Simulation summary

At the r2SCAN + SOC level, MnPtI<sub>6</sub> (space group P-31m, #162) shows an orbital moments (spins along c, I) of -0.003 μB and an orbital moments (spins along [1 −1 0], I) of -0.001 μB.
According to r2SCAN + SOC, Fe<sub>5</sub>IrSi<sub>2</sub> (space group P-4m2, #115) has an orbital moments (spins along [110], Ir) of 0.000 μB.
According to r2SCAN + SOC, Cr2CoPt9 (space group P4/mmm) has an orbital moments (spins along c, Cr) of 0.076 μB.
According to r2SCAN + SOC, V3WFe2 (space group P4/mmm) has an orbital moments (spins along c, Fe) of 0.046 μB.
According to r2SCAN + SOC, V<sub>2</sub>Fe<sub>3</sub>Ge (space group P6<sub>3</sub>/mmc, #194) has an orbital moments (spins along c, V) of -0.031 μB and an orbital moments (spins along a, V) of -0.031 μB.
According to r2SCAN + SOC, Heusler Ni2MnSb (space group Fm-3m) has an orbital moments (spins along a, Ni) of 0.011 μB and an orbital moments (spins along a, Mn) of 0.013 μB.
According to r2SCAN + SOC, MgVZn<sub>6</sub> (space group P4/mmm, #123) has an orbital moments (spins along c, V) of -0.031 μB and an orbital moments (spins along a, V) of -0.033 μB.
At the r2SCAN + SOC level, Co<sub>4</sub>Ga (space group I4/m, #87) shows an orbital moments (spins along c, Co) of 0.067 μB and an orbital moments (spins along a, Co) of 0.065 μB.